Computed values

We ran r2SCAN meta-GGA on Zr5Al2Sn [I4/mcm] and found that its slope of ln(magnetic moment) vs. ln(volume) is 5.97 and its hydrostatic bulk modulus is 103 GPa.

When YMnAl11 [C2/m] is calculated with r2SCAN meta-GGA, the slope of ln(magnetic moment) vs. ln(volume) is 2.18 and the hydrostatic bulk modulus is 86.1 GPa.

We ran r2SCAN meta-GGA on orthorhombic Pt2Fe [Cmcm, No. 63] and found that its slope of ln(magnetic moment) vs. ln(volume) is 0.37 and its hydrostatic bulk modulus is 221 GPa.

We ran r2SCAN meta-GGA on monoclinic Cr3Se4 and found that its slope of ln(magnetic moment) vs. ln(volume) is 0.36 and its hydrostatic bulk modulus is 69.6 GPa.

We ran r2SCAN+U on monoclinic Fe2P5O16 [P2/c, No. 13] and found that its slope of ln(magnetic moment) vs. ln(volume) is 0.42 and its hydrostatic bulk modulus is 35.6 GPa.

We ran r2SCAN+rVV10 on CuPt3O8 [R-3m] and found that its slope of ln(magnetic moment) vs. ln(volume) is 0.32 and its hydrostatic bulk modulus is 55.0 GPa.

We ran r2SCAN+rVV10 on trigonal Nb3Se2S4 [P3m1, No. 156] and found that its slope of ln(magnetic moment) vs. ln(volume) is 1.36 and its hydrostatic bulk modulus is 32.5 GPa.

We ran r2SCAN+U on monoclinic MnBi12O20 [C2, No. 5] and found that its slope of ln(magnetic moment) vs. ln(volume) is 0.13 and its hydrostatic bulk modulus is 55.0 GPa.

We ran r2SCAN meta-GGA on MnTi3S6 [P-31c] and found that its slope of ln(magnetic moment) vs. ln(volume) is 1.68 and its hydrostatic bulk modulus is 54.5 GPa.

When CaY2Ni9 [R3m] is calculated with r2SCAN meta-GGA, the slope of ln(magnetic moment) vs. ln(volume) is 1.94 and the hydrostatic bulk modulus is 135 GPa.

When monoclinic Ru4Ca3SrO12 [Pm, No. 6] is calculated with r2SCAN meta-GGA, the slope of ln(magnetic moment) vs. ln(volume) is 0.05 and the hydrostatic bulk modulus is 193 GPa.

When tetragonal Pt9Cr2V [P4/mmm, No. 123] is calculated with r2SCAN meta-GGA, the slope of ln(magnetic moment) vs. ln(volume) is 1.10 and the hydrostatic bulk modulus is 244 GPa.